{"compound": "tetragonal Hf2O12Sr4TiZr", "space_group": "P4/m, no. 83", "method": "MACE-MPA-0+D3(BJ) (machine-learned potential)", "unit cell volume (20 atoms) [Å³]": 267.8}
{"compound": "Cd3PbSe4", "space_group": "Pm-3m", "method": "MS1", "cell volume V (Z = 1) [Å³]": 197.4}
{"compound": "monoclinic CdGe3Mg2O6", "space_group": "Cm, no. 8", "method": "PET-OMAD-S (machine-learned potential)", "cell volume V (Z = 2) [Å³]": 339.4, "volume per atom [Å³]": 14.14}
{"compound": "La2YRh4As3", "space_group": "P-4m2", "method": "DFT (r2SCAN)", "conventional cell volume [Å³]": 196.9, "number of formula units Z": 1}
{"compound": "orthorhombic HgZn2F6 (mercury zinc fluoride)", "space_group": "Pmn21, no. 31", "method": "DFT (r2SCAN)", "unit-cell volume (Z = 2) [Å³]": 225.2}
{"compound": "Na2AgBr3", "space_group": "P-3m1", "method": "optB86b-vdW", "unit cell volume (Z = 1) [Å³]": 152.5, "volume per atom [Å³]": 25.42}
{"compound": "orthorhombic Pb3Sn2O7 (lead tin oxide)", "space_group": "Cmcm, no. 63", "method": "DFT (r2SCAN)", "cell volume V [Å³]": 700.7, "number of atoms in the cell": 48}
{"compound": "tetragonal GeS4Sb2", "space_group": "I-4m2, no. 119", "method": "PET-OMat-S (machine-learned potential)", "cell volume (14 atoms) [Å³]": 328.9, "volume per atom [Å³]": 23.49}